Computed values

At the a test of r²SCAN's magnetic order (no splitting calculated) level, GdMoO5 (P21/c) (remark: not an altermagnet) shows a mean altermagnetic splitting in HSE06 of 0.000 eV.
According to HSE06, Sr2N3H (#109) has a mean altermagnetic splitting in HSE06 of 0.077 eV.
At the a test of r²SCAN+rVV10's magnetic order (no splitting calculated) level, Co2NBr (C2) (remark: not an altermagnet, but too close in energy to one to be ranked) shows a mean altermagnetic splitting in HSE06 of 0.000 eV.